crystal, space group, case, theory, remark, result, observed
C12H12CdN10O2, "P21/c, #14", -, r²SCAN+rVV10, -, formation energy -0.10 eV/atom, -
NbTaAsP, "Pmm2, #25", "biaxial ε∥ = -3%, (001) plane", r2SCAN, -, unit-cell parameter a 3.283 Å; b 3.292 Å; c 11.95 Å; crystal density 9.761 g/cm³; mean nearest-neighbour (NN) spacing 2.533 Å; minimum first-shell coordination distance d_min of Ta 2.511 Å, -
Al4FeSc2Ge2, "I4/mmm, #139", "(101)-oriented surface, d_slab = 7.8 Å", r2SCAN, -, E_surf 1.61 J/m², -
TiSrSi2O7, "Cmcm, #63", -, r2SCAN, -, electron Fröhlich parameter αe 8.63; hole Fröhlich coupling constant 5.51; averaged LO-phonon energy ELO 61 meV, -
4Hb-TaS2, "P63/mmc, #194", -, r²SCAN+rVV10, "metallic, and in good metals electrons carry most of the heat", ratio of bulk to shear moduli (K/G) 1.48; longitudinal elastic wave velocity (vl) 3.76 km s⁻¹; shear sound velocity 2.24 km s⁻¹; average elastic wave velocity vm 2.48 km s⁻¹; Debye temperature 275 K; κ_min 0.64 W/m-K, "TaS2 (1T, P-3m1): Debye temperature 165 K (calorimetric, quenched with excess S; from T^3 term, counting one atom per mole, low-temperature heat capacity)"
Bi3Pd7, "C2/m, #12", -, r2SCAN, -, D(EF) 0.48 per eV per atom, -
Rh4MnSr2Sb3, "P-4m2, #115", -, r2SCAN, -, Sr 4d partial density of states at the Fermi level per eV per Sr atom 0.40; Mn 3d partial density of states at the Fermi level per eV per Mn atom 0.18; Rh 4d partial density of states at the Fermi level per eV per Rh atom 0.59; Sb 5s partial density of states at the Fermi level per eV per Sb atom 0.025; Sb 5p partial density of states at the Fermi level per eV per Sb atom 0.51, -
Zn8Mg3La3, "Immm, #71", -, r2SCAN, -, elastic tensor component C44 35.5 GPa; elastic tensor component C55 22.7 GPa; elastic tensor component C66 35.7 GPa, -
CeCaH5, "I41md, #109", -, r2SCAN, -, plasma frequency ωp 0.54 eV; Fermi velocity vF (rms) 0.98 ×10⁵ m/s; electrical resistivity times electron MFP 285 ×10⁻¹⁶ Ω m²; lowest Drude plasma frequency 0.51 eV; largest principal value of ωp 0.56 eV; product of bulk resistivity and mean free path (ρ0λ) along the optimal axis 279 ×10⁻¹⁶ Ω m², -
Pd2CuBaF8, "P-1, #2", -, r²SCAN shifted to the HSE06 gap, -, long-wavelength index of refraction 1.73; high-frequency dielectric constant ε∞ 2.99; refractive index at 589 nm 1.79; optical birefringence (λ → ∞) 0.163; optical anisotropy Δn (589 nm) 0.205; Abbe number (νd) 12, -
Zn2PtIrCo2Ti2, "P-4m2, #115", -, r2SCAN, -, largest sphere-integrated spin magnetic moment 1.43 μ_B, -
Na2SO4, "Pnma, #62", -, r2SCAN, -, ΔE_hull 6 meV/atom; cohesive energy per atom 4.32 eV/atom; crystal density 2.73 g/cm³, "Na2SO4 (Fddd): cohesive energy 2877.2 kJ/mol (enthalpy of atomisation at 298 K); Na2SO4 (orthorhombic, Fddd): density 2680 kg/m³, or 2.68 g/cm³ (298 K)"
ZrZnInAl, Pmmm, "neutral In-on-Al antisite, 32-atom cell", LDA, -, D(E) averaged from about 0.4 eV below to about 0.4 eV above EF 0.281 states/eV per atom, -
Ni14NbHf, "P4/mmm, #123", -, r2SCAN, -, D(EF) 0.69 per eV per atom, -
Pm-3m AuZn(110) on F-43m YNiBi(110), -, -, r²SCAN+rVV10 with HSE06 band edges, this method failed a lab check: a barrier's change between two metals on one substrate, n-type Schottky barrier 0.07 eV; p-type Schottky barrier 0.15 eV, -
P63/mmc K3As(0001) on P63/mmc MoS2(0001), -, -, r²SCAN+rVV10 with HSE06 band edges, -, VBO (K3As − MoS2) 0.897 eV; CBO (K3As − MoS2) 0.179 eV, -